Crystal; Symmetry; Case; Theory; Remark; Result
I4/mmm Gd2BiO2(103) on Fm-3m Cu(100); -; -; r2SCAN+rVV10; -; "work of separation W_sep 1.63 J m⁻²; shortest nearest-neighbour distance across the interface 2.03 Å; contact potential difference Φ(Gd₂BiO₂) − Φ(Cu) -0.841 eV"
tetragonal CoPt₄Ni₃; I4/mmm, tetragonal; under 4.5 GPa; DFT (PBEsol); -; ΔV/V0 -1.694 %
LiTaS3; C2/m; -; r2SCAN meta-GGA; -; ΔE(VB1–VB2) 0.01 eV
ordered Hf₀.₅Zr₀.₅O₂; Pc, monoclinic; defect pair of Mg on the Hf site and Ti on the Hf site, modeled as an ordered alloy; HSE06 hybrid DFT; the host may rearrange around Mg_Hf–Ti_Hf(+2); net spin moment at charge +2 2 Bohr magnetons